First-principles data

* Al5Cu5Sr2 in Cmmm: DFT (r2SCAN) heat of formation -0.27 eV/atom
* Al2ScTa in Pmmm: DFT (r2SCAN) avg. spin mag. moment per Sc (own + induced) 0.37 μB
* YSi2 (yttrium disilicide) in P6/mmm: r²SCAN+rVV10 calculated density 4.24 g/cm3, E_compound − E_competing phases 94 meV atom⁻¹, cohesion energy 5.24 eV/atom, D(E_F) 0.61 per eV per atom [experimental value: density 4.265 g/cm³ (hexagonal, X-ray)]
* In3Sr5 in Fmmm, Cd dopant on an In site (Cd_In) (site 1 of 3), 1/12 substitution: HISS near-Fermi-level density of states (DOS, window half-width ≈ 0.4 eV) 0.789 states/eV per atom
* Co2CrMn5Mo4 in C2/m: mBEEF near-Fermi-level density of states (DOS, window half-width ≈ 0.4 eV) 1.070 states/eV per atom
* AlGa3N4 in P-43m, Ho dopant on a Ga site (Ho_Ga): r²SCAN with HSE06 band edges (remark: 4f levels left out) transition level ε(0/+1) measured from the VBM 0.16 eV, transition level ε(0/+1) measured down from the CBM 3.47 eV
* CoO10P2Ti2 (100) surface in P21/c, outermost layer half a layer of Co, subsurface O, from the bulk band edges: hybrid DFT (HSE06) E_vac − E_CBM 3.89 eV
* S3Se5Ta2W2 in Pm: rev-vdW-DF2 near-Fermi-level density of states (DOS, window half-width ≈ 0.4 eV) 0.377 states/eV per atom
* Ir2Mg2RuSc5 in P4/mbm: DFT (r2SCAN) N(E_F) 0.92 per eV per atom
* BaMoO4 (barium molybdate(VI)) in Cmcm: DFT (PBEsol) (remark: doubtful) direction-averaged hole mass m_h (harmonic mean) 5.862 m_e
* Al3GaW4Zr4 in Amm2: PET-OMAD-S (machine-learned potential) min. optical phonon freq. at Γ (imag. as negative) -59.53 cm⁻¹
* SrAg2Sn2 in I4/mmm, 119Sn Mössbauer spectrum: DFT (r2SCAN) isomer shift (IS) at the Sn site relative to CaSnO3 or SnO2 2.26 mm/s, Mössbauer quadrupole splitting of tin 1.06 mm/s, EFG V_zz (Sn) -12.8 ×10²¹ V/m², Sn quadrupolar asymmetry parameter η_Q 0.00